{"compound": "cubic Ba2YFeO6 (barium yttrium iron oxide)", "space_group": "Fm-3m", "method": "r2SCAN+U", "paramagnetic Curie–Weiss temperature [K]": -60}
{"compound": "orthorhombic MgMn2Se3 (magnesium manganese selenide)", "space_group": "Immm", "method": "r2SCAN", "paramagnetic Curie–Weiss temperature [K]": -263}
{"compound": "monoclinic Ag2O7P2", "space_group": "C2/c", "method": "r2SCAN", "paramagnetic Curie–Weiss temperature [K]": -238}
{"compound": "trigonal NiO6SbV", "space_group": "P-31c", "method": "r2SCAN+U", "paramagnetic Curie–Weiss temperature [K]": -19}
{"compound": "monoclinic Bi2CuMnO6 (bismuth copper manganese oxide)", "space_group": "C2/m", "method": "r2SCAN+U", "paramagnetic Curie–Weiss temperature [K]": 4.5}
{"compound": "orthorhombic Ti3Ta intermetallic", "space_group": "Pmm2", "method": "r2SCAN", "paramagnetic Curie–Weiss temperature [K]": -41}
{"compound": "Rb2MgMnCl6", "space_group": "R-3m", "method": "r2SCAN+U+rVV10", "paramagnetic Curie–Weiss temperature [K]": -8.3}
{"compound": "monoclinic CuO7P2Pd", "space_group": "C2/c", "method": "r2SCAN+U", "remark": "Some of its fitted couplings may be false, so none of these values can be relied on", "paramagnetic Curie–Weiss temperature [K]": 1.6}
{"compound": "orthorhombic Co2MnO6 (cobalt manganese oxide)", "space_group": "Cmce", "method": "r2SCAN+U+rVV10", "paramagnetic Curie–Weiss temperature [K]": 24}
{"compound": "SrIrSiO6", "space_group": "P312", "method": "r2SCAN", "paramagnetic Curie–Weiss temperature [K]": -366}
{"compound": "monoclinic Rb3Sc2TiTe6 (rubidium scandium titanium telluride)", "space_group": "C2/m", "method": "r2SCAN+rVV10", "paramagnetic Curie–Weiss temperature [K]": 18}
{"compound": "TiTaVO6", "space_group": "P42nm", "method": "r2SCAN+U", "paramagnetic Curie–Weiss temperature [K]": -8.7}
{"compound": "monoclinic NiRuS4 (nickel ruthenium sulfide)", "space_group": "P2_1/c", "method": "r2SCAN", "paramagnetic Curie–Weiss temperature [K]": -273}
{"compound": "monoclinic CFeLi3O7P", "space_group": "P2_1/m", "method": "r2SCAN+U", "paramagnetic Curie–Weiss temperature [K]": -11}
{"compound": "tetragonal AcMnO4 (actinium manganese oxide)", "space_group": "I4_1/amd", "method": "r2SCAN+U", "paramagnetic Curie–Weiss temperature [K]": -18}
{"compound": "cubic Tl6MnCl8 (thallium manganese chloride)", "space_group": "Fm-3m", "method": "r2SCAN+U+rVV10", "paramagnetic Curie–Weiss temperature [K]": -1.5}